Simulation summary

Ga1 In1 O4 Zn1 [R3m], Pt_In
functional: r²SCAN with HSE06 band edges
remark: further charges may be stable
0–0 transition energy for hole capture starting from charge state 0: 2.64 eV
lattice relaxation energy for hole capture by the 0 charge state: 1.27 eV
average phonon energy for hole capture in charge state 0: 48 meV
lower limit of the Huang-Rhys parameter for hole capture at q = 0: 26.2
crossing-point barrier for nonradiative multiphonon hole capture by the center in charge state 0: 0.37 eV
free-to-bound emission peak (radiative hole capture, initial q = 0): 1.38 eV

Ba2Mg(BO3)2 [R-3m], Ba on Mg's site
functional: r²SCAN with HSE06 band edges
remark: further charges may be stable
0–0 transition energy for hole capture starting from charge state -1: 5.61 eV
lattice relaxation energy for hole capture by the -1 charge state: 1.05 eV
average phonon energy for hole capture in charge state -1: 58 meV
crossing-point barrier for nonradiative multiphonon hole capture by the center in charge state -1: 4.92 eV
free-to-bound emission peak (radiative hole capture, initial q = -1): 4.55 eV
300 K emission peak width (FWHM) for capture of a VBM hole by the -1 charge state: 0.65 eV

Ba4 O10 Pt1 Ti2 [Cmce], La_Ba, 8f (0, 0.03, 0.36)
functional: r²SCAN with HSE06 band edges
0–0 transition energy for hole capture starting from charge state -1: 2.56 eV
lattice relaxation energy for hole capture by the -1 charge state: 1.25 eV
average phonon energy for hole capture in charge state -1: 42 meV
lower limit of the Huang-Rhys parameter for hole capture at q = -1: 29.9
crossing-point barrier for nonradiative multiphonon hole capture by the center in charge state -1: 0.35 eV
free-to-bound emission peak (radiative hole capture, initial q = -1): 1.31 eV

K2SrP4O12 [I-4], interstitial O
functional: r²SCAN with HSE06 band edges
zero-phonon line (ZPL) for electron capture at q = -1: 3.42 eV
Franck-Condon shift dFC for capture of an electron by a center of charge -1: 1.81 eV
average phonon energy for electron capture in charge state -1: 80 meV
configuration-coordinate crossing-point barrier for electron capture by the -1 charge state: 0.36 eV
emission peak energy for radiative electron capture in charge state -1: 1.61 eV
emission linewidth at 300 K for electron capture by the -1 charge state: 0.93 eV

Al2 C1 S1 [I-42d], B_C
functional: r²SCAN with HSE06 band edges
0–0 transition energy for hole capture starting from charge state -1: 1.63 eV
lattice relaxation energy for hole capture by the -1 charge state: 0.44 eV
average phonon energy for hole capture in charge state -1: 53 meV
lower limit of the Huang-Rhys parameter for hole capture at q = -1: 8.3
crossing-point barrier for nonradiative multiphonon hole capture by the center in charge state -1: 0.80 eV
free-to-bound emission peak (radiative hole capture, initial q = -1): 1.19 eV

Ga1 Li1 O8 W2 [P2/c], Nb_W
functional: r²SCAN with HSE06 band edges
zero-phonon line (ZPL) for electron capture at q = 0: 3.60 eV

Zn5SeS4 [I-4m2], Se vacancy
functional: r²SCAN with HSE06 band edges
0–0 transition energy for hole capture starting from charge state +1: 1.81 eV
lattice relaxation energy for hole capture by the +1 charge state: 1.14 eV
average phonon energy for hole capture in charge state +1: 16 meV
lower limit of the Huang-Rhys parameter for hole capture at q = +1: 69.4
crossing-point barrier for nonradiative multiphonon hole capture by the center in charge state +1: 0.10 eV
free-to-bound emission peak (radiative hole capture, initial q = +1): 0.67 eV

Cd1 N8 Na4 U3 [R-3m], O_N, 18h site at (0.15, 0.85, 0.1)
functional: r²SCAN with HSE06 band edges
remark: further charges may be stable
0–0 transition energy for hole capture starting from charge state 0: 1.25 eV

O6 Si2 Zr1 [C2/c], P_Si
functional: r²SCAN with HSE06 band edges
remark: further charges may be stable
0–0 transition energy for hole capture starting from charge state 0: 5.03 eV
lattice relaxation energy for hole capture by the 0 charge state: 1.11 eV
average phonon energy for hole capture in charge state 0: 84 meV
lower limit of the Huang-Rhys parameter for hole capture at q = 0: 13.2
crossing-point barrier for nonradiative multiphonon hole capture by the center in charge state 0: 3.49 eV
free-to-bound emission peak (radiative hole capture, initial q = 0): 3.93 eV

Mg1 N2 Ti1 [R-3m], V_Ti
functional: r²SCAN with HSE06 band edges
remark: By its imaginary polar vibration the perfect crystal would distort at 0 K, and these numbers are for the undistorted form
0–0 transition energy for hole capture starting from charge state +1: 0.92 eV
lattice relaxation energy for hole capture by the +1 charge state: 0.63 eV
average phonon energy for hole capture in charge state +1: 79 meV
lower limit of the Huang-Rhys parameter for hole capture at q = +1: 8.0
crossing-point barrier for nonradiative multiphonon hole capture by the center in charge state +1: 0.03 eV

Se4 Sn1 Zn2 [I-4], N_Se
functional: r²SCAN+rVV10 with HSE06 band edges
remark: further charges may be stable
zero-phonon line (ZPL) for electron capture at q = 0: 1.07 eV
Franck-Condon shift dFC for capture of an electron by a center of charge 0: 0.33 eV
average phonon energy for electron capture in charge state 0: 29 meV
lower limit of the Huang-Rhys parameter for electron capture at q = 0: 11.4
configuration-coordinate crossing-point barrier for electron capture by the 0 charge state: 0.42 eV
emission peak energy for radiative electron capture in charge state 0: 0.74 eV

Mg2Zn3SeS4 [I-4m2], F on Se's site
functional: r²SCAN with HSE06 band edges
0–0 transition energy for hole capture starting from charge state 0: 2.56 eV
lattice relaxation energy for hole capture by the 0 charge state: 1.13 eV
average phonon energy for hole capture in charge state 0: 29 meV
lower limit of the Huang-Rhys parameter for hole capture at q = 0: 38.8
crossing-point barrier for nonradiative multiphonon hole capture by the center in charge state 0: 0.45 eV
free-to-bound emission peak (radiative hole capture, initial q = 0): 1.43 eV